First-principles data

intermetallic TmZn in Pm-3m | vdW-DF2 | unit cell volume: 46.46 Å³ | number of formula units Z: 1 | volume per atom: 23.23 Å³
In3GaSe3S in P3m1 | r²SCAN+D3(BJ) | conventional cell volume: 219.4 Å³ | number of formula units Z: 1 | volume per atom: 27.43 Å³
BaNd2PtO5 (barium neodymium platinum oxide) in P4/mbm | r²SCAN | conventional cell volume: 273.1 Å³ | number of formula units Z: 2
Ga7AlN8 (gallium aluminum nitride) in Cm | GGA-PBE | unit cell volume (32 atoms): 371.8 Å³ | volume per atom: 11.62 Å³
MgV64Si31C32 in P-6m2 | GGA-PBEsol | cell volume V: 1413 Å³ | number of formula units Z: 1
MgTe in F-43m | r²SCAN | unit cell volume (Z = 4): 270.3 Å³
thallium cobalt trichloride in P6_3/mmc | PET-OMat-S (machine-learned potential) | cell volume (10 atoms): 251.1 Å³
KRa2IO6 in C2/m | r²SCAN | volume of the unit cell: 335.6 Å³ | number of atoms in the cell: 20
sodium hexachlorohafnate in P2_1/c | r²SCAN+rVV10 | volume of the unit cell: 435.2 Å³ | number of formula units Z: 2
ZrPtGe (zirconium platinum germanide) in F-43m | r²SCAN | unit cell volume: 234.8 Å³ | number of atoms in the cell: 12 | volume per atom: 19.57 Å³
Mo3RuCo2Si3 (molybdenum ruthenium cobalt silicide) in P3m1 | GGA-PBE | cell volume: 135.6 Å³ | number of formula units Z: 1
Zr2TiVO8 (zirconium titanium vanadium oxide) in I-42m | r²SCAN | volume of the unit cell: 251.0 Å³ | number of formula units Z: 2
FeCoO4 (iron cobalt oxide) in P2/m | PBE+D3(BJ) | volume of the conventional unit cell (Z = 1): 61.83 Å³
CsSc2Au2 in I4/mmm | GGA-PBE | conventional cell volume (Z = 2): 351.3 Å³ | volume per atom: 35.13 Å³
intermetallic Ta2CoAl8 in P4/mmm | r²SCAN | volume of the unit cell (Z = 1): 168.6 Å³
intermetallic La2Ga3Sn3 in Pmmm | r²SCAN | unit-cell volume (Z = 1): 199.2 Å³
intermetallic Hf8Ru3Zn in P4/mmm | r²SCAN | unit cell volume: 224.8 Å³ | number of atoms in the cell: 12 | volume per atom: 18.74 Å³
Nb2W3C2N3 in Pm | AM05 | cell volume V: 103.9 Å³ | number of atoms in the cell: 10
K3Mg2CdF9 (potassium magnesium cadmium fluoride) in P-3m1 | GGA-PBEsol | cell volume: 209.1 Å³ | number of atoms in the cell: 15
YB2C2 in Pbam | GGA-PBEsol | cell volume (20 atoms): 206.2 Å³
intermetallic Au4Zn2Al in I4/mmm | GGA-PBEsol | cell volume V (14 atoms): 234.5 Å³ | volume per atom: 16.75 Å³
HgNO3I in Pnma | rVV10 | volume of the conventional unit cell (24 atoms): 488.4 Å³
MgNbN2 in C2/m | r²SCAN | volume of the unit cell (24 atoms): 250.3 Å³ | volume per atom: 10.43 Å³
Cs2RbRhF6 (cesium rubidium rhodium fluoride) in R-3 | GGA-PBEsol | volume of the conventional unit cell (hexagonal axes): 583.1 Å³ | number of atoms in the cell: 30 | volume per atom: 19.44 Å³